Simulation summary

compound  symmetry  case  theory  result
zinc gallium selenide (ZnGa2Se4)  P-42m  -  LDA  lowest optical phonon at the zone centre (negative if imaginary) 75.41 cm⁻¹
Zr3TiBi2Sb2  P3m1  -  HSE06  lowest optical phonon at the zone centre (negative if imaginary) 69.87 cm⁻¹
ZrGaIn2  I4/mmm  -  r2SCAN  lowest optical phonon at the zone centre (negative if imaginary) 86.68 cm⁻¹
full-Heusler Co2FeAl  -  -3.6% uniaxial strain along [001], other dimensions held  r2SCAN  lowest optical phonon at the zone centre (negative if imaginary) 269.6 cm⁻¹
Ta2NiIrPt2Zn2  C222  -0.8% biaxial strain in the (001) plane  r2SCAN  lowest optical phonon at the zone centre (negative if imaginary) 72.16 cm⁻¹
Na2Be2PAs  P-6m2  -  PET-OMat-S (machine-learned potential)  lowest optical phonon at the zone centre (negative if imaginary) 78.49 cm⁻¹
Ca3S2Te  P-3m1  -2.25% biaxial strain in the (0001) plane  PBEsol  lowest optical phonon at the zone centre (negative if imaginary) 97.96 cm⁻¹; mean lattice thermal conductivity at 300 K 7.066 W/(m K); lattice thermal conductivity across the c axis at 300 K 7.488 W/(m K); lattice thermal conductivity along the c axis at 300 K 6.223 W/(m K); mean lattice thermal conductivity at 300 K with a single isotope of each element 7.295 W/(m K)
TiNi2Si  P63/mmc  -  PET-OMat-S (machine-learned potential)  lowest optical phonon at the zone centre (negative if imaginary) 119.3 cm⁻¹
SrAu2AgAl2  P-3m1  -  SevenNet-l3i5 (machine-learned potential)  lowest optical phonon at the zone centre (negative if imaginary) 50.18 cm⁻¹
hafnium germanate (HfGeO4)  Cmmm  +1% biaxial strain in the (001) plane  MACE-MPA-0 (machine-learned potential)  lowest optical phonon at the zone centre (negative if imaginary) 136.7 cm⁻¹
MgFePt2  P4/mmm  -0.5% biaxial strain in the (001) plane  rVV10  lowest optical phonon at the zone centre (negative if imaginary) 76.68 cm⁻¹
SrBi2S6  P-31m  +2% uniaxial strain along [1-100], other dimensions held  r2SCAN  lowest optical phonon at the zone centre (negative if imaginary) 32.44 cm⁻¹